Computed values

## orthorhombic MgSnN2 [Pna21, orthorhombic], carbon-on-nitrogen substitution (CN), Wyckoff 4a, (x, y, z) = (0.08, 0.62, 0.38), μi fixed by the compound's decomposition products
r2SCAN with HSE06 band edges results
midgap formation energy: 4.27 eV

## monoclinic Sr3ScP3 [P21/c, monoclinic], scandium antisite on the strontium site (ScSr), 4e site, x = 0.31, y = 0.74, z = 0.79, in the growth limit that most favours the defect
r2SCAN+rVV10 with HSE06 band edges results
remark: further charges may be stable
midgap formation energy: 0.64 eV

## orthorhombic As2Se3 [Pnma, orthorhombic], vacancy on the arsenic sublattice (VAs), 4c site (0.05, 0.25, 0.17), most favorable growth conditions for this defect
r2SCAN+rVV10 with HSE06 band edges results
remark: The perfect crystal gains by a distortion that a defect or a carrier set off in another calculation, so it is probably unstable at 0 K, and these numbers are for the undistorted form
midgap formation energy: 0.64 eV

## rhombohedral ordered Mg0.5Cd0.5O [R-3m, rhombohedral], hydrogen interstitial (H_i), in the growth regime where the defect forms most readily
r2SCAN with HSE06 band edges results
midgap formation energy: 0.63 eV

## cubic ordered Ga0.875Al0.125As [F-43m, cubic], arsenic antisite on the aluminum site (AsAl), in the growth regime where the defect forms most readily
r2SCAN with HSE06 band edges results
remark: further charges may be stable
midgap formation energy: 1.48 eV

## rhombohedral ordered PbZr0.5Ti0.5O3 [R3m, rhombohedral], hydrogen interstitial (H_i), in the growth regime where the defect forms most readily
r2SCAN with HSE06 band edges results
midgap formation energy: 0.76 eV

## tetragonal K2MgH4 [I4/mmm, tetragonal], samarium-on-potassium substitution (SmK), host decomposition products as atomic reservoirs
r2SCAN with HSE06 band edges results
midgap formation energy: -0.32 eV

## zinc-blende Ge0.5Si0.5, zirconium-on-silicon substitution (ZrSi), in the growth regime where the defect forms most readily
r2SCAN with HSE06 band edges results
midgap formation energy: 3.64 eV

## orthorhombic SiO2 [C2221, orthorhombic], fluorine-on-oxygen substitution (FO), 8c site (0.16, 0.22, 0.95), most favorable growth conditions for this defect
r2SCAN with HSE06 band edges results
midgap formation energy: 1.10 eV

## monoclinic Bi2O2Se [C2/c, monoclinic], nitrogen-on-oxygen substitution (NO), in the growth regime where the defect forms most readily
r2SCAN+rVV10 with HSE06 band edges results
remark: further charges may be stable
midgap formation energy: 2.67 eV

## tetragonal ordered Cu2Cd0.5Zn0.5SnS4 [P-42m, tetragonal], magnesium-on-copper substitution (MgCu), in the growth regime where the defect forms most readily
r2SCAN with HSE06 band edges results
midgap formation energy: 0.42 eV

## monoclinic Pr4Ga2O9 [P21/c, monoclinic], vacancy on the oxygen sublattice (VO), 4e site, x = 0.42, y = 0.0, z = 0.11, in the growth limit that most favours the defect
r2SCAN with HSE06 band edges results
remark: further charges may be stable
midgap formation energy: 0.32 eV

## monoclinic InSb2S4Cl [C2/m, monoclinic], fluorine-on-sulfur substitution (FS), Wyckoff 4i, x = 0.29, y = 0, z = 0.65, growth conditions giving the defect its lowest formation energy
r2SCAN+rVV10 with HSE06 band edges results
midgap formation energy: 0.15 eV

## orthorhombic Ba2ZnBi2 [Ibam, orthorhombic], potassium-on-barium substitution (KBa), in the growth regime where the defect forms most readily
r2SCAN+rVV10 with HSE06 band edges results
midgap formation energy: 0.02 eV

## trigonal ordered MoSe0.5S1.5 [P3m1, trigonal], sulfur antisite on the molybdenum site (SMo), Wyckoff site 1a, (x, y, z) = (0, 0, 0), atomic chemical potentials minimizing the defect formation energy
r2SCAN+rVV10 with HSE06 band edges results
remark: further charges may be stable
midgap formation energy: 4.25 eV

## monoclinic CaSb10O10S6 [C2/c, monoclinic], europium-on-calcium substitution (EuCa), in the growth regime where the defect forms most readily
r2SCAN with HSE06 band edges results
remark: The perfect crystal gains by a distortion that a defect or a carrier set off in another calculation, so it is probably unstable at 0 K, and these numbers are for the undistorted form
midgap formation energy: -0.03 eV

## monoclinic CuCdGaS3 [Cm, monoclinic], thulium-on-cadmium substitution (TmCd), in the growth regime where the defect forms most readily
r2SCAN with HSE06 band edges results
midgap formation energy: 1.26 eV

## triclinic Li8Nb2O9 [P-1, triclinic], nitrogen-on-oxygen substitution (NO), Wyckoff 2i, x = 0.1, y = 0.38, z = 0.66, growth conditions giving the defect its lowest formation energy
r2SCAN with HSE06 band edges results
remark: further charges may be stable
midgap formation energy: 1.78 eV

## triclinic ZnGa3ON3 [P1, triclinic], silicon-on-gallium substitution (SiGa), Wyckoff 1a, (x, y, z) = (0.16, 0.83, 0.75), μi fixed by the compound's decomposition products
r2SCAN with HSE06 band edges results
remark: further charges may be stable
midgap formation energy: -0.12 eV

## ferroelectric orthorhombic HfO2, sodium interstitial (Na_i), in the growth regime where the defect forms most readily
r2SCAN with HSE06 band edges results
remark: further charges may be stable
midgap formation energy: 2.32 eV

## orthorhombic Zn2BeO3 [Imm2, orthorhombic], nitrogen-on-oxygen substitution (NO), 4d site at (0, 0.15, 0.21), at the chemical potential limit giving the lowest defect formation energy
r2SCAN with HSE06 band edges results
midgap formation energy: 2.55 eV

## tetragonal CsAgO [I4/mmm, tetragonal], cesium interstitial (Cs_i), in the growth regime where the defect forms most readily
r2SCAN+rVV10 with HSE06 band edges results
midgap formation energy: 1.15 eV

## monoclinic Sb2F7 [P21/m, monoclinic], chlorine-on-fluorine substitution (ClF), 4f site at (0.09, 0.01, 0.78), at the chemical potential limit giving the lowest defect formation energy
r2SCAN+rVV10 with HSE06 band edges results
remark: further charges may be stable
midgap formation energy: 0.93 eV

## Ag3NbSe2S2 [Cmm2], N on Se's site, in the growth that favours it most
r2SCAN+rVV10 with HSE06 band edges results
remark: further charges may be stable
midgap formation energy: 3.09 eV